Simulation summary

HSE06+BSE run on scheelite-type BaMoO4 (I41/a), +3% uniaxial strain along [100] finished: E_b (lowest direct exciton) = 2.023 eV, energy of the lowest optically active exciton = 3.953 eV, n_BSE(589 nm) = 1.937
HSE06+BSE run on Mg2TiO4 (#164), sheared by +4.5% between the [1-100] and [0001] axes finished: E_b (lowest direct exciton) = 1.926 eV, energy of the lowest optically active exciton = 4.461 eV, n_BSE(589 nm) = 1.919 [experiment: unstrained Mg2TiO4 (cubic, Fd-3m): refractive index = 1.959 (at 589 nm)]
HSE06+BSE run on SrMgO4 (#5), +1.5% isotropic strain within the (100) plane finished: E_b (lowest direct exciton) = 2.246 eV, energy of the lowest optically active exciton = 4.615 eV, energy at which optical absorption first reaches 10 per micrometre = 4.569 eV, power reflection coefficient at 589 nm = 8.983 %, 589 nm refractive index = 1.856
HSE06+BSE run on ZnHfO3 (R-3) finished: E_b (lowest direct exciton) = 0.573 eV, energy of the lowest optically active exciton = 5.488 eV, n_BSE(589 nm) = 2.090